DFT results

formula	space group	functional	result
film of GdGaO<sub>3</sub>(001) on PoO<sub>2</sub>(110)	-	r2SCAN+rVV10	W<sub>sep</sub> 1.40 J/m^2; smallest cross-interface atomic separation 2.28 Å; interface dipole 1.43 eV
YbPd(CO3)2	P-1	r²SCAN	heat of formation -1.7 eV/atom
B2AsP	I-42d	G₀W₀@r2SCAN (with r2SCAN's spin-orbit coupling added)	smallest direct bandgap in single-shot GW (G₀W₀) with spin–orbit effects 2.20 eV; computed direct QP gap minus fundamental QP gap (G_0W_0, SOC included) 0.20 eV
tricopper silicide (Cu<sub>3</sub>Si)	I4/mmm	r²SCAN	reflectivity (450 nm) 51 %; reflectivity (550 nm) 62 %; reflectivity (633 nm) 77 %; reflectivity (650 nm) 79 %